Calculated properties

We ran r2SCAN meta-GGA on monoclinic BiNa2IO6 (P21/c) and found that its sodium electric field gradient (Vzz) is -0.83 ×10²¹ V/m², its asymmetry parameter of the electric field gradient at Na is 0.37, its unsigned quadrupole coupling constant (QCC) of Na is 2.07 MHz, its highest pure quadrupole resonance frequency of sodium is 1.06 MHz, its bismuth electric field gradient (Vzz) is -5.89 ×10²¹ V/m² and its asymmetry parameter of the electric field gradient at Bi is 0.67.